SrZrAs in No. 139 by r2SCAN+rVV10 -> volume of the conventional unit cell (12 atoms) 308.5 Å³
AlCl2F in No. 71 by r2SCAN+rVV10 -> cell volume 143.3 Å³, number of atoms in the cell 8
Pb2Sn2HgS5 in Cm by BEEF-vdW -> volume of the conventional unit cell 545.0 Å³, number of formula units Z 2
Li3SbS4 in No. 31 by GGA-PBE -> unit-cell volume (Z = 2) 358.2 Å³, volume per atom 22.39 Å³
Zr16Ge16Sb5As2Te9 in No. 3 by r²SCAN -> volume of the unit cell (48 atoms) 1022 Å³
BiSCl in No. 11 by r2SCAN+rVV10 -> volume of the unit cell (6 atoms) 158.9 Å³
Ba2GaGeN in No. 11 by r2SCAN+rVV10 -> unit cell volume 265.8 Å³, number of formula units Z 2
PbBi2Po4 in No. 166 by rVV10 -> unit cell volume (hexagonal axes, 21 atoms) 803.3 Å³
K2MoBr4Cl2 in No. 12 by r2SCAN+U+rVV10 -> conventional cell volume 521.6 Å³, number of atoms in the cell 18
CsRbOsO4 in I-4 by HSE -> cell volume V (Z = 2) 389.3 Å³
Sc3In2GaN6 in No. 12 by DFT-LDA -> conventional cell volume 267.6 Å³, number of atoms in the cell 24
Fe3PbGe2 in No. 187 by GGA-PBEsol -> unit cell volume (Z = 1) 93.29 Å³